First-principles data

ScInB₂N₄ in I4̄2m, tetragonal, on the lattice of InGaB2N4; MACE-MPA-0 (machine-learned potential); compression modulus: 258 GPa
RhFeV₄ in P4/mmm, tetragonal; r²SCAN; interband part of Im ε(ω) at a photon energy of 3 eV: 22; interband part of Im ε(ω) at a photon energy of 5 eV: 10